DFT results

r2SCAN predicts that orthorhombic Pb2B5O9I (space group Pnn2) has a conduction-band effective mass of 1.90 m_e.
r2SCAN gives NaO2Cl (space group Cmcm) a conduction-band effective mass of 0.99 m_e.
r2SCAN gives Ca2TiO4 (space group I4/mmm) a conduction-band effective mass of 0.65 m_e.
LDA predicts that tetragonal AlNa2H5 (space group P4/mmm) has a conduction-band effective mass of 0.42 m_e.
r2SCAN+rVV10 predicts that orthorhombic ZnCe2BaP4 (space group Cmcm) has a conduction-band effective mass of 3.20 m_e.
AM05 predicts that Sr4ZnCuO6 (space group C2/m) has a conduction-band effective mass of 1.91 m_e.
r2SCAN+rVV10 predicts that monoclinic TlLiKCl3 (space group P21/m) has a conduction-band effective mass of 1.30 m_e.
WC predicts that monoclinic Mg5CaSe6 (space group C2/m) (-0.8% equibiaxial strain in (100)) has a conduction-band effective mass of 0.34 m_e.
PBEsol predicts that rhombohedral BFO (space group R3c) (+5.4% shear, axes [0001] and [11-20]) (remark: doubtful: two programs disagree under PBEsol) has a conduction-band effective mass of 4.34 m_e.
LDA predicts that Hf2Sn3S4Se6 (space group P3m1) (+1.5% biaxial strain in the (0001) plane, other dimensions held) has a conduction-band effective mass of 0.47 m_e.
HSE06 predicts that monoclinic ordered K0.5Na0.5Li2AgI4 (space group Cm) has a conduction-band effective mass of 0.35 m_e.
SCAN+rVV10 gives tetragonal ordered CsBaAs0.5Sb0.5 (space group P4mm) a conduction-band effective mass of 0.30 m_e.
r2SCAN+rVV10 gives monoclinic CeLa2Tl3S6 (space group C2/m) a conduction-band effective mass of 8.70 m_e.
r2SCAN+U gives Li3CrCl6 (space group R-3) a conduction-band effective mass of 8.50 m_e.
r2SCAN+rVV10 gives AgTe (space group Pnma) a conduction-band effective mass of 0.23 m_e.
r2SCAN gives rhombohedral AcRhB2O6 (space group R-3) a conduction-band effective mass of 2.00 m_e.
r2SCAN predicts that trigonal NiLa6Ge2S14 (space group P3) has a conduction-band effective mass of 8.20 m_e.
MS-PBEl predicts that tetragonal ordered Sc0.2In0.8N (space group I-4m2) (remark: doubtful: the gap is so narrow that the bands may be inverted) has a conduction-band effective mass of 0.07 m_e.
MGGAC predicts that trigonal ordered Rb0.5K0.5PbP (space group P3m1) (cell parameters taken from RbKPb2As2) has a conduction-band effective mass of 0.26 m_e.
r2SCAN predicts that monoclinic PuTlSbO6 (space group Cm) has a conduction-band effective mass of 11.00 m_e.
MS0 gives monoclinic AlGaBP3 (space group Cm) (cell parameters taken from GaAlBAs3) a conduction-band effective mass of 0.33 m_e.
r2SCAN+D3(BJ) predicts that C3H9ClSi (space group P21/m) (at 2 GPa) has a conduction-band effective mass of 1.08 m_e.
r2SCAN+U gives tetragonal TaCrSr2O6 (space group I4/m) a conduction-band effective mass of 0.70 m_e.
TASK predicts that Sr3AsClBr2 (space group P4/mmm) has a conduction-band effective mass of 0.44 m_e.
r2SCAN predicts that Na3P11 (space group Pbcn) has a conduction-band effective mass of 2.00 m_e.
r2SCAN+rVV10 gives rhombohedral Bi6AtO12 (space group R-3) a conduction-band effective mass of 5.40 m_e.
r2SCAN+rVV10 gives C13H14MnNO3 (space group C2) a conduction-band effective mass of 6.90 m_e.
r2SCAN+rVV10 predicts that orthorhombic MgCs2I3Br (space group Immm) has a conduction-band effective mass of 0.48 m_e.
r2SCAN predicts that orthorhombic AgBaP3O9 (space group P212121) has a conduction-band effective mass of 0.56 m_e.
r2SCAN+rVV10 predicts that Cs2TiCl2F4 (space group C2/m) has a conduction-band effective mass of 32.00 m_e.
r2SCAN predicts that monoclinic MgWO4 (magnesium tungsten oxide) (space group C2/c) has a conduction-band effective mass of 2.11 m_e.
LDA predicts that Cd6STe5 (space group P3m1) (remark: doubtful: the gap is so narrow that the bands may be inverted) has a conduction-band effective mass of 0.05 m_e.